At the DFT (PBEsol) level, MgAl [Pm-3m, #221] shows a unit cell volume (2 atoms) of 38.05 Å³.
According to PBE+U, CsAgMnO3 [Cmcm] has a unit cell volume of 389.8 Å³ and a number of atoms in the cell of 24.
According to PET-OMat-S (machine-learned potential), LaMnSb2 [P4/nmm, #129] has a unit cell volume of 208.8 Å³ and a number of atoms in the cell of 8.
At the rev-vdW-DF2 level, Zn2SeTe [P-4m2, #115] shows a unit cell volume of 105.7 Å³ and a number of atoms in the cell of 4.
According to DFT (r2SCAN), Ge6SeTe5 [Cm, #8] has a unit cell volume (24 atoms) of 654.9 Å³ and a volume per atom of 27.29 Å³.
According to rev-vdW-DF2, CuPbO2 [P4mm, #99] has a unit cell volume (Z = 1) of 59.56 Å³ and a volume per atom of 14.89 Å³.
At the r²SCAN+rVV10 level, Ba2CuAsP [Pmmn] shows a unit cell volume (Z = 2) of 285.0 Å³ and a volume per atom of 28.50 Å³.
According to MACE-MPA-0 (machine-learned potential), SnSi3Ge4 [P-43m, #215] has a unit cell volume of 185.6 Å³ and a number of formula units Z of 1.
At the PET-MAD-S 1.6 (machine-learned potential) level, ScCuAg4 [R3m, #160] shows a unit cell volume (hexagonal axes) of 313.6 Å³ and a number of atoms in the cell of 18.
According to DFT (r2SCAN), Sr3MgSi8 [P-3m1, #164] has a unit cell volume (Z = 1) of 289.6 Å³.
At the DFT (PBEsol) level, Ti2NiAs [P21/m, #11] shows a unit cell volume (Z = 2) of 116.3 Å³.
According to DFT (PBE), Ni [Fm-3m] has a unit cell volume of 43.60 Å³, a number of atoms in the cell of 4 and a volume per atom of 10.90 Å³.
At the DFT (r2SCAN) level, Au2Cu13 [P-1, #2] shows a unit cell volume (Z = 1) of 185.2 Å³ and a volume per atom of 12.35 Å³.
According to PET-OMat-S (machine-learned potential), CaAg2Sn2 [I4/mmm, #139] has a unit cell volume (10 atoms) of 252.9 Å³.
At the DFT (PBEsol) level, SrBa2F6 [P-3m1, #164] shows a unit cell volume of 163.4 Å³, a number of formula units Z of 1 and a volume per atom of 18.15 Å³.
At the vdW-DF-cx level, Pb3TeO6 [C2/m, #12] shows a unit cell volume (Z = 2) of 311.2 Å³.
At the hybrid DFT (HSE06) level, wurtzite MgS [P63mc] shows a unit cell volume (4 atoms) of 90.80 Å³.
At the DFT (PBEsol) level, PdPt3Si4 [Pm, #6] shows a unit cell volume (8 atoms) of 118.4 Å³.
According to DFT (r2SCAN), GaAs has a unit cell volume of 182.1 Å³, a number of atoms in the cell of 8 and a volume per atom of 22.76 Å³.
According to DFT (LDA), Ga2Al5Sb7 [R3m] has a unit cell volume (hexagonal axes) of 1198 Å³, a number of atoms in the cell of 42 and a volume per atom of 28.52 Å³.
At the EAM (force field) level, Ag2CuAl2 [R-3m, #166] shows a unit cell volume (hexagonal axes) of 238.4 Å³, a number of formula units Z of 3 and a volume per atom of 15.89 Å³.
According to PBE0, Tm3ScTe6 [C2/m, #12] has a unit cell volume (20 atoms) of 648.8 Å³.
At the SevenNet-l3i5 (machine-learned potential) level, Cu2NiIn [Cmcm, #63] shows a unit cell volume of 219.8 Å³ and a number of formula units Z of 4.
At the r²SCAN+SOC level, Ba10InGa [I4/mmm] shows a unit cell volume (24 atoms) of 1347 Å³ and a volume per atom of 56.12 Å³.
According to DFT (r2SCAN), YAgGe [F-43m, #216] has a unit cell volume of 272.5 Å³ and a number of atoms in the cell of 12.
At the PBE+D3(BJ) level, ReSSe [P-6m2] shows a unit cell volume of 107.7 Å³ and a number of formula units Z of 2.
At the DFT (PBEsol) level, MnP-type ZrTe shows a unit cell volume of 188.8 Å³ and a number of formula units Z of 4.
At the DFT (r2SCAN) level, InGa2P2Sb [I-4m2, #119] shows a unit cell volume of 297.3 Å³ and a number of formula units Z of 2.
According to HSE06+D3, CeTe3 [Cmcm] has a unit cell volume (Z = 4) of 468.0 Å³ and a volume per atom of 29.25 Å³.
At the HISS level, IrNiCuAl [F-43m, #216] shows a unit cell volume (Z = 4) of 195.4 Å³.
At the vdW-DF-cx level, GeSeS [P21/c, #14] shows a unit cell volume of 304.6 Å³ and a number of atoms in the cell of 12.
According to DFT (PBEsol), HgP4 [P21/c, #14] has a unit cell volume (10 atoms) of 208.3 Å³.